Computed values

hafnium cobalt germanide HfCoGe (P-62m, No. 189) by r²SCAN+DMFT at 600 K with a fixed double counting (remark: with mostly assumed scattering) -> κe(600 K) from paramagnetic DMFT 11.2 W m-1 K-1